{"formula": "monoclinic Sr3WS6", "sg": "No. 12", "xc": "r2SCAN meta-GGA", "cell volume [Å³]": 514.1, "number of formula units Z": 2}
{"formula": "gray As", "xc": "DFT-LDA", "cell volume (hexagonal axes) [Å³]": 123.1, "number of atoms in the cell": 6}
{"formula": "tetragonal Hf7ZrO16", "sg": "No. 119", "xc": "r2SCAN0", "cell volume [Å³]": 525.1, "number of formula units Z": 2}
{"formula": "triclinic K3Si3B2O10Cl", "sg": "No. 1", "xc": "r2SCAN meta-GGA", "cell volume (19 atoms) [Å³]": 260.5, "volume per atom [Å³]": 13.71}
{"formula": "tetragonal InNbS4", "sg": "No. 82", "xc": "r2SCAN+D3(BJ)", "cell volume (12 atoms) [Å³]": 318.5}
{"formula": "trigonal GaAlNP", "sg": "No. 156", "xc": "SevenNet-l3i5 (machine-learned potential)", "cell volume [Å³]": 63.21, "number of formula units Z": 1}
{"formula": "cubic V", "sg": "No. 223", "xc": "CHGNet 0.3.0 (machine-learned potential)", "cell volume [Å³]": 107.9, "number of atoms in the cell": 8, "volume per atom [Å³]": 13.48}
{"formula": "trigonal Hg2CdTe3", "sg": "No. 164", "xc": "PET-OMat-S (machine-learned potential)", "cell volume [Å³]": 174.7, "number of formula units Z": 1}
{"formula": "tetragonal Mn2Fe2PtNi5", "sg": "No. 99", "xc": "DFT (PBE)", "cell volume [Å³]": 122.0, "number of formula units Z": 1, "volume per atom [Å³]": 12.20}
{"formula": "SnGeSi2O8", "sg": "C2", "xc": "DFT (PBEsol)", "cell volume [Å³]": 368.4, "number of formula units Z": 2, "volume per atom [Å³]": 15.35}
{"formula": "monoclinic NiCo2Se4", "sg": "C2/m", "xc": "PET-OMat-S (machine-learned potential)", "cell volume [Å³]": 230.9, "number of atoms in the cell": 14}
{"formula": "orthorhombic Hf2Ti3In3", "sg": "No. 71", "xc": "r2SCAN meta-GGA", "cell volume [Å³]": 320.5, "number of atoms in the cell": 16}
{"formula": "cubic Ba2LuTaO6", "sg": "No. 225", "xc": "HSE06 hybrid DFT", "cell volume [Å³]": 589.4, "number of formula units Z": 4}
{"formula": "orthorhombic Mg5Rh6Sn", "sg": "No. 65", "xc": "r2SCAN+D3(BJ)", "cell volume [Å³]": 353.1, "number of formula units Z": 2}
{"formula": "monoclinic MgVAsO6", "sg": "No. 8", "xc": "PET-MAD-S 1.6 (machine-learned potential)", "cell volume [Å³]": 222.3, "number of atoms in the cell": 18}
{"formula": "Mg7Al2W4Mo4N18H2", "sg": "P-3m1", "xc": "r2SCAN+rVV10", "cell volume [Å³]": 353.0, "number of atoms in the cell": 37, "volume per atom [Å³]": 9.540}
{"formula": "Zr2Hf4TaMoGe4", "sg": "I4mm", "xc": "DFT (PBEsol)", "cell volume (Z = 2) [Å³]": 437.5, "volume per atom [Å³]": 18.23}
{"formula": "rhombohedral Pb2Hg2SeTe3", "sg": "No. 166", "xc": "DFT (PBEsol)", "cell volume (hexagonal axes) [Å³]": 692.3, "number of formula units Z": 3}
{"formula": "monoclinic Ge3SO6", "sg": "No. 11", "xc": "DFT-LDA", "cell volume (Z = 2) [Å³]": 251.0}
{"formula": "tetragonal Zr3O4S2", "sg": "No. 139", "xc": "HSE06 hybrid DFT", "cell volume [Å³]": 227.9, "number of formula units Z": 2, "volume per atom [Å³]": 12.66}
{"formula": "CsK6NaGe4Si4", "sg": "Pbca", "xc": "r2SCAN meta-GGA", "cell volume [Å³]": 2080, "number of atoms in the cell": 64, "volume per atom [Å³]": 32.50}
{"formula": "tetragonal Pd5PbTe2", "sg": "No. 139", "xc": "r2SCAN meta-GGA", "cell volume [Å³]": 334.6, "number of atoms in the cell": 16, "volume per atom [Å³]": 20.91}
{"formula": "orthorhombic Ge4SSe3", "sg": "No. 47", "xc": "r2SCAN meta-GGA", "cell volume [Å³]": 172.5, "number of formula units Z": 1}
{"formula": "tetragonal ZnMoO4", "sg": "No. 88", "xc": "DFT (PBEsol)", "cell volume [Å³]": 265.2, "number of atoms in the cell": 24}